We ran r2SCAN+rVV10 on Ba1 O8 Pu1 Te2 in C2/m and found that its magnetic moment per atom is 0.17 Bohr magnetons per atom.
When K4 Pu1 Se8 Y3 in R-3m is calculated with r2SCAN+rVV10, the magnetic moment per atom is 0.31 Bohr magnetons per atom.
When geikielite (magnesium titanium trioxide) is calculated with r2SCAN+rVV10, the magnetic moment per atom is 0.00 Bohr magnetons per atom.
When Cu1 I1 Ni2 O6 in R3 is calculated with r²SCAN, the magnetic moment per atom is 0.41 Bohr magnetons per atom.
When B6 Mn1 V1 in Cm is calculated with LDA, the magnetic moment per atom is 0.09 Bohr magnetons per atom.
We ran r²SCAN on Cr2Pd6Au in Fmmm and found that its magnetic moment per atom is 0.00 Bohr magnetons per atom.
When WCr3 in Fm-3m is calculated with r²SCAN, the magnetic moment per atom is 0.01 Bohr magnetons per atom.
We ran r²SCAN on Ga2 Ge1 Ni3 in P-62m and found that its magnetic moment per atom is 0.00 Bohr magnetons per atom.
We ran mBEEF on Co2 Fe3 Ni7 in C2 (+2% isotropic strain within the (001) plane) and found that its magnetic moment per atom is 1.45 Bohr magnetons per atom.
We ran r2SCAN+rVV10 on Br6 Ca1 Hg1 U1 in P-31c and found that its magnetic moment per atom is 0.22 Bohr magnetons per atom.
When Cr1 Ga2 Ru4 Sc1 in P4/mmm is calculated with r²SCAN, the magnetic moment per atom is 0.00 Bohr magnetons per atom.
When Gd2Mg3Ni2 in Cmmm is calculated with r²SCAN, the magnetic moment per atom is 0.00 Bohr magnetons per atom.